DFT results

Formula	Space group	Case	Functional	Result
NiCoGeSi	No. 26	cell parameters taken from PdNiGeSi	r2SCAN+rVV10	density of states N(E) averaged over approximately EF ± 0.2 eV 0.354 states/eV per atom
strontium indium oxide (Sr3InO)	No. 194	(11-20) face, 10.9 Å slab	WC	density of states N(E) averaged over approximately EF ± 0.2 eV 0.752 states/eV per atom
titanium tantalum niobium germanide (Ti2TaNbGe2)	No. 115	cell parameters taken from Sc2TaNbGe2	optB86b-vdW	density of states N(E) averaged over approximately EF ± 0.2 eV 0.733 states/eV per atom
MgScNiCu	F-43m	(110) surface, 8.8 Å film	TASK	density of states N(E) averaged over approximately EF ± 0.2 eV 0.573 states/eV per atom
zirconium vanadium selenide (ZrVSe4)	No. 12	-	optB86b-vdW	density of states N(E) averaged over approximately EF ± 0.2 eV 0.600 states/eV per atom; spin polarization ratio near the Fermi energy 77.89 %; max. atomic spin moment ms 1.181 Bohr magnetons
MnFe2Co3	P4/mmm	-1.2% biaxial strain in the (110) plane	r2SCAN+rVV10	density of states N(E) averaged over approximately EF ± 0.2 eV 0.174 states/eV per atom; spin polarization ratio near the Fermi energy 67.27 %; max. atomic spin moment ms 3.329 Bohr magnetons; E(ε) − E(0) 4.810 meV/atom; ⟨σ∥⟩ (tension positive) -5.817 GPa
intermetallic RuIr8	No. 139	(110) face, 11.5 Å slab	HISS	density of states N(E) averaged over approximately EF ± 0.2 eV 0.737 states/eV per atom
CuAu I	-	-4.5% biaxial (100) strain at constant perpendicular cell length	rev-vdW-DF2	density of states N(E) averaged over approximately EF ± 0.2 eV 0.274 states/eV per atom; mean carrier speed at the Fermi energy 11.43 10⁵ m/s; E(ε) − E(0) 71.30 meV/atom; ⟨σ∥⟩ (tension positive) -18.82 GPa